Formula; Symmetry; Theory; Energy of Mn²⁺'s emission from r2SCAN+U [eV]
ZnBeO2; Pna21; r2SCAN+U, scaled to measurement; 2.27
CaSnTeO6; P312; r2SCAN+U, scaled to measurement; 2.44
Mg4TeSe2S; P-4m2; r2SCAN+U, scaled to measurement; 2.23